First-principles data

| Compound | Space group | System | Theory | Remark | Result |
|---|---|---|---|---|---|
| Co2ZnGe | Fm-3m | - | r²SCAN | - | shear modulus 85 GPa; Young's modulus 221 GPa |
| Zn4P2BrCl | I-4 | - | HSE12s | - | theoretical smallest direct gap 3.049 eV |
| VSe | P63/mmc | - | TPSS | not the ground state | density of states within about 0.2 eV of the Fermi level 0.565 states/eV per atom; mean Fermi velocity 2.727 10⁵ m/s; spin polarisation near the Fermi level 32.53 %; largest spin moment on one atom 2.398 μB |
| Sr2Ca2As2O | I4/mmm | - | r2SCAN+rVV10 and r2SCAN | - | electron Frohlich coupling 1.07; electron polaron binding 34 meV; electron polaron mass 0.33 m_e; hole Frohlich coupling 1.61; hole polaron binding 51 meV |
| CrNb2Te2Se4 | P1 | - | r2SCAN+rVV10 | - | states at the Fermi level per eV per atom of its element (Cr 3d) 0.19; states at the Fermi level per eV per atom of its element (Nb 4d) 1.49; states at the Fermi level per eV per atom of its element (Te 5s) 0.003; states at the Fermi level per eV per atom of its element (Te 5p) 0.23; states at the Fermi level per eV per atom of its element (Se 4p) 0.19 |
| BaSr2As6 | Cmmm | - | r2SCAN+rVV10 | - | width of hyperbolic range 0.25 eV; mean interband ε2 from 800 to 2500 nm 24 |
| Tb3Mn2C6 | P63/m | - | r²SCAN | - | highest phonon frequency 1360 cm-1; mean phonon frequency 404 cm-1; Debye temperature of the mean phonon frequency 774 K; widest phonon gap 685 cm-1; zero point energy 75.1 meV/atom; isochoric specific heat at 298 K 0.308 J/(g K) |
| YAgSe2 | C2/m | +3% biaxial (100) strain at constant perpendicular cell length | r²SCAN | - | hole mass (harmonic mean over directions) 0.693 m_e; energy relative to the unstrained cell 15.51 meV/atom; mean in-plane stress, positive in tension 3.049 GPa |
| BiMgMn2O6 | R3 | - | r2SCAN+U | - | elastic constant (C15) -7.8 GPa |
| BaVF6 | R-3m | - | r2SCAN+D3(BJ)-ATM | - | largest spin moment on one atom 0.840 μB |
| ordered ZnSn0.5Si0.5As2 | I-4 | - | r²SCAN | - | rms displacement along one axis at 298 K (Zn) 0.107 Å; rms displacement along one axis at 298 K (Sn) 0.091 Å; rms displacement along one axis at 298 K (Si) 0.087 Å; rms displacement along one axis at 298 K (As) 0.089 Å |
| Sr3N2 | C2/m | +3% uniaxial strain along [100] | r²SCAN | - | longest distance from N to its first shell of neighbours 3.013 Å; mean transverse strain -1.077 % |
| TiRuGa | I4mm | - | r²SCAN | - | reflectance (450 nm) 52 %; reflectance (550 nm) 49 %; reflectance (633 nm) 49 %; reflectance (650 nm) 49 % |
| C44H34N2Se6 | P-1 | - | rVV10 | - | formation energy 0.0 eV per atom |
| orthorhombic TiNiSi | Pnma | +2.4% shear strain between [010] and [001] | PBEsol | - | density of states within about 0.4 eV of the Fermi level 0.533 states/eV per atom; energy relative to the unstrained cell 2.825 meV/atom; shear stress 2.943 GPa |
| ordered TiRhSb0.5As0.5 | Pm | As-site N, Wyckoff position 1a (0.25, 0, 0.24) | r2SCAN with HSE06 band edges | - | zero phonon line (hole capture at charge -2) 0.80 eV; relaxation energy (hole capture at charge -2) 0.16 eV; mean phonon energy (hole capture at charge -2) 22 meV; lower bound on the Huang Rhys factor (hole capture at charge -2) 6.9; classical barrier to nonradiative capture (hole capture at charge -2) 0.66 eV; emission peak if radiative (hole capture at charge -2) 0.64 eV |
| PbPdF5 | C2/c | - | r²SCAN | - | theoretical band gap 1.3 eV |
| Sr2RuGa | R3m | - | r2SCAN+rVV10 | - | elastic constant (C11) 79.2 GPa; elastic constant (C12) 42.7 GPa; elastic constant (C13) 10.0 GPa; elastic constant (C33) 31.9 GPa; elastic constant (C44) 4.7 GPa; elastic constant (C14) 1.8 GPa |
| Pb3Sn3SeS5 | Cm | under biaxial strain of +0.75% in the (100) plane | LDA | - | energy relative to the unstrained cell 0.663 meV/atom; mean in-plane stress, positive in tension 0.556 GPa |
| Cr2N | P-31m | - | RPBE | - | spin moment of Cr 1.31 μB |
| Sc2RuNi | Fm-3m | - | r²SCAN | - | formation energy -0.6 eV per atom |
| Co2TiGe | Fm-3m | - | r²SCAN | - | colour CIELAB (L*) 78 |
| Y2Mn3FeGe4 | P-4m2 | - | r²SCAN | - | volume 18 Å³ per atom |
| TlBiCu2Cl6 | R-3 | - | r2SCAN shifted to the HSE06 gap + spin-orbit coupling | - | refractive index at long wavelengths 2.11; electronic permittivity 4.44; refractive index at 589 nm 2.33; birefringence at long wavelengths 0.209; birefringence at 589 nm 0.329; onset of direct absorption at 1 per μm 2.54 eV |
| mu-Ta6Co7 | - | - | r²SCAN | - | states at Fermi level with spin-orbit coupling 0.84 per eV per atom; cohesive energy with spin-orbit coupling 6.09 eV/atom |
| Bi2Ge3Te6 | R3m | - | r²SCAN | - | width of the hyperbolic range of photon energy 0.00 eV; chroma C* 4; lightness L* 88; redness a* -1; yellowness b* -3; share of sunlight that a flat surface absorbs 32 % |
| Ge2OF4 | Cc | - | r2SCAN+rVV10 shifted to the HSE06 gap | - | refractive index at long wavelengths 1.57; electronic permittivity 2.46; refractive index at 589 nm 1.59; birefringence at long wavelengths 0.036; birefringence at 589 nm 0.040; Abbe number 34 |
| Lu2ReC2 | Pnma | - | r²SCAN | metallic, and in good metals electrons carry most of the heat | bulk over shear modulus 1.54; longitudinal sound speed 4.66 km/s; transverse sound speed 2.75 km/s; mean sound speed 3.05 km/s; Debye temperature 365 K; minimum lattice thermal conductivity 0.92 W/(m K) |
| ZrAl8C7 | R-3m | - | r²SCAN | - | mean linear thermal expansion at 300 K 5.9 ppm/K; mean linear thermal expansion from 300 to 1000 K 7.7 ppm/K; fully quasi harmonic thermal expansion at 300 K 6.0 ppm/K; mean Gruneisen parameter at 300 K 1.28; thermal pressure at 300 K 3.1 MPa/K; zero point swelling 0.85 % of volume |
| h-BN | P63/mmc | missing B atom adjacent to N-site C | HSE06 | C_N–v_B(0) can rearrange into a lower defect; C_N–v_B can rearrange into a lower defect | metastable transition level above valence band (0/-1) 2.50 eV; metastable transition level below conduction band (0/-1) 3.05 eV |
| baddeleyite (ZrO2) | - | Zr-site Ti adjacent to Zr-site Ge | HSE06 | shallow levels aren't counted | lowest stable charge -3 e |
| ordered MgSe0.5S0.5 | P3m1 | - | r²SCAN | signs depend on the cell's orientation | electrons' part of the Pockels coefficient (r33) 0.06 pm/V; electrons' part of the Pockels coefficient (r13) -0.25 pm/V; electrons' part of the Pockels coefficient (r51) -0.24 pm/V; electrons' part of the Pockels coefficient (r22) 0.00 pm/V |